Computed values

Formula, Space group, Theory, Result
SrAu4Ga4, I422, r2SCAN, cell volume 381.1 Å³; number of formula units Z 2
Bi2O(SO4), I41/a, r²SCAN+rVV10, cell volume (Z = 4) 550.1 Å³; volume per atom 17.19 Å³
HfZrIr2As2, P-4m2, r²SCAN+D3(BJ), cell volume 112.6 Å³; number of atoms in the cell 6
L10 MnPd, P4/mmm, r2SCAN, cell volume 29.75 Å³; number of formula units Z 1
Hf4Ir4BiSb3, P-43m, PBEsol, cell volume (12 atoms) 249.6 Å³
ThFe8Al4, I4/mmm, PBE, cell volume 364.3 Å³; number of atoms in the cell 26
cubic K2CrF6, -, MACE-MPA-0 (machine-learned potential), cell volume 632.1 Å³; number of atoms in the cell 36; volume per atom 17.56 Å³
Ge3Si5, Cmm2, Tersoff (force field), cell volume 335.3 Å³; number of formula units Z 2; volume per atom 20.96 Å³
MgHgS2, R3m, LDA, cell volume (hexagonal axes) 278.5 Å³; number of formula units Z 3
γ′-Co4N, -, PET-OMat-S (machine-learned potential), cell volume (Z = 1) 51.44 Å³
rock-salt HfN, -, AM05, cell volume (Z = 4) 90.20 Å³
Sm2ZrS5, Pnma, r2SCAN, cell volume (32 atoms) 675.2 Å³
NbTaV2O8, Pm, MACE-MPA-0 (machine-learned potential), cell volume 139.8 Å³; number of formula units Z 1; volume per atom 11.65 Å³
Ba2Ca2Zn2AsPBi2, Cm, HSE06, cell volume 591.7 Å³; number of formula units Z 2
FeRh2Al3, P4/mmm, PBEsol, cell volume (Z = 1) 75.24 Å³
Cd3HgS3Te, P1, r2SCAN, cell volume 222.9 Å³; number of formula units Z 1; volume per atom 27.86 Å³
Ti5Si3C, P63/mcm, r2SCAN, cell volume (Z = 2) 247.9 Å³; volume per atom 13.77 Å³
SrCu2Si, Pmmn, r2SCAN, cell volume 155.6 Å³; number of atoms in the cell 8
Fe2O3, R-3c, PBEsol, cell volume (hexagonal axes) 253.9 Å³; number of atoms in the cell 30
Ti2CuAl5, Cmmm, optB88-vdW, cell volume 242.0 Å³; number of atoms in the cell 16
AlOCl, Pmmn, PET-OMat-S+D3(BJ) (machine-learned potential), cell volume (Z = 2) 89.21 Å³; volume per atom 14.87 Å³
LaSO, Cmce, SCAN, cell volume 465.3 Å³; number of formula units Z 8; volume per atom 19.39 Å³
CoRuAlSi, P4mm, r2SCAN, cell volume 47.44 Å³; number of formula units Z 1
Ge2Si, Imm2, PBEsol, cell volume (12 atoms) 261.1 Å³
Co3Ti2Si, P-3m1, PET-OMat-S (machine-learned potential), cell volume (6 atoms) 74.12 Å³
Cs2SiSe4, C2/m, r2SCAN, cell volume (Z = 4) 1023 Å³; volume per atom 36.52 Å³
Al2NP, P3m1, PBEsol, cell volume 59.75 Å³; number of atoms in the cell 4
K2CaIBr3, Cm, r2SCAN, cell volume (14 atoms) 492.3 Å³
Cs3Li2NpBr9, P-3m1, r²SCAN+U, cell volume (Z = 1) 525.6 Å³
Hf15VO32, Cm, HSEsol, cell volume 923.5 Å³; number of atoms in the cell 96; volume per atom 9.620 Å³
RuSbAs, P21/c, r2SCAN, cell volume (12 atoms) 229.3 Å³
Ta4Ru2NiAl9, P4mm, r2SCAN, cell volume 241.9 Å³; number of atoms in the cell 16; volume per atom 15.12 Å³